Computed values

Formula, Symmetry, Functional, Result
Li6AsBi, "P-6m2, hexagonal", DFT-PBEsol, unit cell volume 145.1 Å³; number of formula units Z 1; volume per atom 18.14 Å³
Ag9Si2O8(NO3), P1, DFT-r2SCAN, unit cell volume (23 atoms) 318.8 Å³
Ba2OsO6, "C2/m, monoclinic", DFT-r2SCAN, unit cell volume (Z = 2) 281.2 Å³
SnSiO4, "F-43m, cubic", DFT-r2SCAN, unit cell volume 534.3 Å³; number of formula units Z 4; volume per atom 22.26 Å³
SnGe2C, P3m1, r²SCAN+rVV10, unit cell volume 76.80 Å³; number of formula units Z 1
Li2RuAl, "F-43m, cubic", PET-MAD-S 1.6 (machine-learned potential), unit cell volume (16 atoms) 212.9 Å³
Zn2STe, "P3m1, trigonal", PET-MAD-S 1.6 (machine-learned potential), unit cell volume 95.85 Å³; number of formula units Z 1; volume per atom 23.96 Å³
palmierite-type Ba3Nb2O8, "R-3m, rhombohedral", rSCAN, "unit cell volume (hexagonal axes, 39 atoms) 675.6 Å³"
KSrLaWO6, "P4_2/nnm, tetragonal", DFT-HSE06, unit cell volume 602.8 Å³; number of atoms in the cell 40; volume per atom 15.07 Å³
AgNO3, "R-3c, rhombohedral", PET-OMat-S+D3(BJ) (machine-learned potential), "unit cell volume (hexagonal axes, 30 atoms) 398.9 Å³"
CoAl, "P6/mmm, hexagonal", optB86b-vdW, unit cell volume (6 atoms) 82.88 Å³; volume per atom 13.81 Å³
VNb7, "P4/mmm, tetragonal", OFR2, unit cell volume (Z = 1) 137.1 Å³; volume per atom 17.14 Å³